Calculations on monoclinic Hf2S3Se (space group Pm) with rVV10 yield a cell volume of 141.3 Å³ and a number of formula units Z of 1.

With PBE+D3(BJ), we obtain for NaLiNbSe2 (space group P3m1) a unit-cell volume (Z = 1) of 103.8 Å³.

With SevenNet-l3i5 (machine-learned potential), we obtain for orthorhombic TlLiI2 (space group Cmcm) a cell volume (16 atoms) of 609.7 Å³.

With PBE, we obtain for PbGeSSe (space group P4/mmm) a volume of the conventional unit cell of 101.9 Å³ and a number of atoms in the cell of 4.

With r2SCAN, we obtain for monoclinic Li4Au4YCa3 (space group Cm) a volume of the unit cell (Z = 2) of 518.0 Å³ and a volume per atom of 21.59 Å³.

With r2SCAN, we obtain for hexagonal W4V2B2C5 (space group P-6m2) a volume of the unit cell of 124.2 Å³ and a number of formula units Z of 1.

Calculations on triclinic RbSbS2 (space group P-1) with HSE06 yield a conventional cell volume of 501.5 Å³ and a number of formula units Z of 4.

With r2SCAN+rVV10, we obtain for SnZn4Se4Te (space group R3m) a volume of the unit cell (hexagonal axes) of 786.7 Å³, a number of formula units Z of 3 and a volume per atom of 26.22 Å³.

With r2SCAN, we obtain for monoclinic Ir2CoY8 (space group C2/m) a volume of the conventional unit cell of 623.5 Å³, a number of atoms in the cell of 22 and a volume per atom of 28.34 Å³.

Calculations on TiTa2Mo (space group F-43m) with EAM (force field) yield a unit cell volume (16 atoms) of 273.7 Å³.

With PBEsol, we obtain for orthorhombic MoTiGe (space group Pnma) a unit cell volume (Z = 4) of 185.7 Å³.

Calculations on TiRuAl3 (space group P3m1) with r2SCAN yield a unit cell volume (Z = 1) of 84.23 Å³.